Compound  Space group  Method  Result
Mn₅Ta₄W  P4/mmm, tetragonal  DFT-r2SCAN  unit cell volume (10 atoms) 139.3 Å³; volume per atom 13.93 Å³
barium hexafluoronickelate(IV)  R3̄m, rhombohedral  DFT-PBEsol  unit cell volume (hexagonal axes, 24 atoms) 320.2 Å³
Cr3Si-type Nb₃Pt  -  DFT-r2SCAN  unit cell volume (8 atoms) 138.1 Å³
Pd₂V  Immm, orthorhombic  optB88-vdW  unit cell volume 86.79 Å³; number of formula units Z 2
K2Sr8Te9  R-3m  vdW-DF-cx  unit cell volume (hexagonal axes, 57 atoms) 2086 Å³
Al₃AsP₂  P3m1, trigonal  optB88-vdW  unit cell volume (Z = 1) 129.5 Å³
ordered Zn₀.₅Cd₀.₅SiAs₂  I4̄, tetragonal  DFT-HSE06  unit cell volume 364.2 Å³; number of atoms in the cell 16
zinc(II) selenide  P6₃/mmc, hexagonal  DFT (LDA)  unit cell volume (Z = 2) 73.74 Å³; volume per atom 18.43 Å³
Br₆PbTh  P3̄1c, trigonal  MACE-MPA-0 (machine-learned potential)  unit cell volume (Z = 2) 626.5 Å³; volume per atom 39.15 Å³
Re₂V₂W  R3̄m, rhombohedral  PET-OMat-S (machine-learned potential)  unit cell volume (hexagonal axes) 217.8 Å³; number of atoms in the cell 15
Pb₂Rh  I4/mcm, tetragonal  PET-OMat-S (machine-learned potential)  unit cell volume (12 atoms) 275.8 Å³
CoRuTa₁₀W₈  I4/mmm, tetragonal  r²SCAN+rVV10  unit cell volume 652.8 Å³; number of atoms in the cell 40; volume per atom 16.32 Å³
C₂SbY₂  C2/m, monoclinic  r²SCAN+rVV10  unit cell volume (Z = 2) 197.9 Å³
NY₂  I4₁/amd, tetragonal  SevenNet-0 (machine-learned potential)  unit cell volume (Z = 4) 249.3 Å³
C₃H₉ClSi  P2₁/m, monoclinic  r²SCAN+D3(BJ)  unit cell volume (28 atoms) 303.6 Å³
AlPt₂Tb  R3̄m, rhombohedral  DFT-PBE  unit cell volume (hexagonal axes) 655.9 Å³; number of atoms in the cell 36
BaCo₂O₅Y  P4/nmm, tetragonal  DFT-HSE06  unit cell volume 227.0 Å³; number of formula units Z 2; volume per atom 12.61 Å³
KNb₂O₆Sc  P4/mmm, tetragonal  SevenNet-0 (machine-learned potential)  unit cell volume 130.7 Å³; number of atoms in the cell 10
InGaPAs  R3m  PBE+D3(BJ)  unit cell volume (hexagonal axes) 293.5 Å³; number of formula units Z 3
CoSn2TaS8  Pm  r²SCAN+rVV10  unit cell volume (Z = 1) 250.0 Å³; volume per atom 20.83 Å³
Ni₂P₄Zr₉  P4/mbm, tetragonal  DFT-r2SCAN  unit cell volume 535.8 Å³; number of formula units Z 2
AlB₄N₅  R3m, rhombohedral  DFT-PBEsol  unit cell volume (hexagonal axes, 30 atoms) 202.3 Å³
AuGaLaY  F4̄3m, cubic  DFT-r2SCAN  unit cell volume (Z = 4) 405.0 Å³
aluminium tantalate  I4̄m2, tetragonal  MACE-MPA-0+D3(BJ) (machine-learned potential)  unit cell volume (Z = 2) 139.3 Å³